Simulation summary

Formula, Symmetry, Method, Result, measured
K2NaScBi2, Ibam, r²SCAN+rVV10, "hole eff. mass (c direction) 0.54 m_0; hole effective mass along the a axis 1.1 m_0; b-axis hole mass mh,b 28 m_0", -
TlAlMo₂O₈ (thallium aluminum molybdate), P3̄m1, r2SCAN, effective mass of holes in the a–b plane 2.4 m_0; hole eff. mass (c direction) 6.4 m_0, -
RbRa2AtO6, R-3, r2SCAN, effective mass of holes in the a–b plane 2.7 m_0; hole eff. mass (c direction) 3.2 m_0, -
SrCaCu₂F₈, I4̄, r2SCAN, effective mass of holes in the a–b plane 24 m_0, -
CsRb₂CoCl₅, I4/mcm, r²SCAN+U+rVV10, effective mass of holes in the a–b plane 11 m_0; hole eff. mass (c direction) 4.9 m_0, -
Rb₂UBr₄Cl₂, C2/m, r²SCAN+U, "b-axis hole mass mh,b 3.5 m_0; hole effective mass along the a axis 6.8 m_0; effective hole mass along the ab-plane normal 13 m_0", -
RbCoH₄, C2/m, r2SCAN, "hole eff. mass (c direction) 0.60 m_0; b-axis hole mass mh,b 15 m_0; effective hole mass mh along the reciprocal axis a* 27 m_0", -
Cs₂CrTiS₄, Fddd, r²SCAN+rVV10, "hole effective mass along the a axis 2.2 m_0; b-axis hole mass mh,b 31 m_0", -
EuBi₂O₄I, P4/mmm, r2SCAN, effective mass of holes in the a–b plane 0.66 m_0; hole eff. mass (c direction) 7.2 m_0, -
Mn(SO₄)₂ (manganese(IV) sulfate), R3, r²SCAN+U, effective mass of holes in the a–b plane 9.5 m_0; hole eff. mass (c direction) 9.1 m_0, -
TmCdInCl6, P-31c, r²SCAN+rVV10, effective mass of holes in the a–b plane 1.8 m_0; hole eff. mass (c direction) 0.77 m_0, -
C₆H₁₄Cl₄N₂Pd, P1̄, r²SCAN+rVV10, hole effective mass along the a axis 5.1 m_0, -
TlPdCl₆, C2/m, r²SCAN+rVV10, [101̄] hole mass 2.0 m_0; effective hole mass 2° away from the [101] direction 20 m_0, -
BaSn2O3, Pnn2, r2SCAN, "hole eff. mass (c direction) 0.44 m_0; b-axis hole mass mh,b 0.90 m_0; hole effective mass along the a axis 2.7 m_0", -
NaAlF₄ (sodium tetrafluoroaluminate), Cmcm, r2SCAN, "hole eff. mass (c direction) 1.4 m_0; b-axis hole mass mh,b 9.2 m_0", -
RbCoInCl6, C2, r²SCAN+U+rVV10, "b-axis hole mass mh,b 5.1 m_0; hole effective mass along the a axis 6.6 m_0", -
C₆H₁₂O₄·H₂O, C2, r²SCAN+rVV10, "hole band mass in a direction inclined at 10° to [100] 1.5 m_0; mh* (10° from c*) 4.1 m_0; b-axis hole mass mh,b 10 m_0", -
In₂ZrF₆, P3̄m1, r2SCAN, effective mass of holes in the a–b plane 0.24 m_0; hole eff. mass (c direction) 4.9 m_0, -
SrMgBe₂H₈, P3̄, r2SCAN, effective mass of holes in the a–b plane 1.7 m_0; hole eff. mass (c direction) 1.3 m_0, -
CSO₃ClF₃, P2₁/c, r²SCAN+rVV10, effective hole mass 3° away from the [101] direction 1.7 m_0; effective hole mass 2° away from the [101̄] direction 42 m_0, -
cinnabar mercury telluride, -, r²SCAN+rVV10, effective mass of holes in the a–b plane 0.59 m_0; hole eff. mass (c direction) 1.4 m_0, "HgTe (F-43m): hole mass 0.5 m_e; HgTe (zinc blende, F-43m): hole mass 0.42 m_e (single value)"
C₁₈H₂₄N₆O₆S₂, P1̄, r²SCAN+rVV10, effective hole mass 2° away from the [110] direction 2.1 m_0; effective hole mass 7° away from the [11̄0] direction 3.1 m_0, -
foordite (tin niobate), -, r2SCAN, "hole effective mass at 34° from the normal to the bc plane 0.48 m_0; hole mass 34° off the c-axis 1.9 m_0; b-axis hole mass mh,b 5.3 m_0", -
wurtzite lanthanum nitride, -, r2SCAN, effective mass of holes in the a–b plane 1.7 m_0; hole eff. mass (c direction) 1.2 m_0, -
Sc2MoO6, P42/mnm, r2SCAN, effective mass of holes in the a–b plane 2.0 m_0; hole eff. mass (c direction) 2.5 m_0, -
HoAgSe₂, I4₁md, r2SCAN, effective mass of holes in the a–b plane 0.34 m_0; hole eff. mass (c direction) 3.3 m_0, -
KCu5V3O13, P-1, r2SCAN, hole band mass in a direction inclined at 18° to [100] 17 m_0; mh* (17° from b*) 50 m_0, -
Fr₂NiF₅, P4/mmm, r²SCAN+U, hole eff. mass (c direction) 0.61 m_0, -
SnS (tin monosulfide), P1̄, r²SCAN+rVV10, effective hole mass 2° away from the [11̄0] direction 0.16 m_0; effective hole mass 10° away from the [111] direction 0.39 m_0; mh* (20° from c*) 0.82 m_0, -
KVO₂(IO₃)₂, P2₁/c, r2SCAN, "b-axis hole mass mh,b 9.0 m_0", -
Ag₂InSbS₄, Pmn2₁, r²SCAN+rVV10, "b-axis hole mass mh,b 0.60 m_0; hole effective mass along the a axis 1.1 m_0; hole eff. mass (c direction) 1.3 m_0", -
Ba₂PbSi₂O₆(SO₄), Pnma, r2SCAN, "b-axis hole mass mh,b 1.2 m_0; hole effective mass along the a axis 17 m_0", -